Pt4Si (space group P4/nmm) by DFT (r2SCAN) => elastic constant (C11) 322 GPa, elastic constant (C12) 227 GPa, elastic constant (C13) 186 GPa, elastic constant (C33) 339 GPa, elastic constant (C44) 60.8 GPa, elastic constant (C66) 134 GPa
Au-Sn-Bi compound Au3SnBi2 (space group I4/mmm) by DFT (LDA) => density of states within about 0.2 eV of the Fermi level 0.454 states/eV per atom
Y-Zn-Al compound YZnAl (space group P6_3/mmc), (10-12) surface, outermost layer ZnAl, subsurface 2 Y by DFT (r2SCAN) => outer atoms move out from slab middle (Zn) -0.46 Å, outer atoms move out from slab middle (Al) -0.34 Å
Sr3AlSb3 (space group Cmce), Al vacancy by r2SCAN+rVV10 with HSE06 band edges (remark: further charges may be stable) => unpaired electrons (charge +1) 0.00, unpaired electrons (charge -1) 2, unpaired electrons (charge -2) 1, unpaired electrons (charge -3) 0.00
SrIr2Sb2 (space group P4/nmm) by DFT (r2SCAN) => nearest neighbours (Ir–Sb) 2.62 Å, nearest neighbours (Sr–Sb) 3.47 Å
Ti-V-Sn compound TiVSn (space group I4/mmm) by DFT (r2SCAN) => computed band gap with spin-orbit coupling 0.00 eV
ζ-Fe2N-type ditungsten carbide (101)/hexagonal manganese telluride (0001) stack by r2SCAN+rVV10 with HSE06 band edges (remark: this method failed a lab check: a barrier's change between two metals on one substrate) => electron barrier 0.95 eV, hole barrier 0.12 eV
barium platinum antimonide Ba3Pt4Sb4 (space group Immm) by r2SCAN+rVV10 => computed band gap 0.00 eV
La4SeS3O4 (space group Cm) by DFT (r2SCAN) => lattice constant a 5.980 Å, lattice constant b 13.34 Å, lattice constant c 5.975 Å, density 5.537 g/cm³, mean distance to the nearest neighbour 2.311 Å, β of the conventional cell 90.01 °
Hf3CuC (space group Cmcm) by DFT (r2SCAN) => mean Bader basin volume (Hf) 15.4 Å³, mean Bader basin volume (Cu) 21.6 Å³, mean Bader basin volume (C) 14.2 Å³
Ti-Pt-Cu compound TiPt6Cu3 (space group P2_1/m) by DFT (r2SCAN) => plasma frequency 3.28 eV, rms Fermi velocity 3.34 ×10⁵ m/s, resistivity times mean free path 16.9 ×10⁻¹⁶ Ω m², lowest plasma frequency 3.02 eV, highest plasma frequency 3.63 eV, resistivity times mean free path along best axis 14.1 ×10⁻¹⁶ Ω m²
actinium magnesium oxide Ac2MgO4 (space group I4/mmm), (111) surface by DFT (r2SCAN) => surface energy 1.03 J/m2
yttrium scandium rhenium telluride Y3Sc3ReTe2 (space group P-62m) by DFT (r2SCAN) => field gradient Vzz (Y) -7.56 ×10²¹ V/m², field gradient's asymmetry (Y) 0.33, field gradient Vzz (Sc) -2.34 ×10²¹ V/m², field gradient's asymmetry (Sc) 0.82, quadrupole coupling size (Sc) 12.5 MHz, highest NQR line (Sc) 2.48 MHz
Cu2CoB2O6 (space group P2_1/c) by r2SCAN+U (remark: without LO-TO splitting) => highest zone-center phonon 1538 cm-1
Ba-Sr-Ni compound Ba2Sr6Ni (space group Fm-3m) by DFT (r2SCAN) => magnetisation 0.011 T, spin polarisation at Fermi level -5 %
Ba(AsF6)(BF4) (space group Pnma) by hybrid DFT (HSE06) => electronic permittivity 1.87, refractive index 1.37, birefringence 0.004, reflectance below the gap 0.024, electronic polarisability 10.7 Å³ per formula unit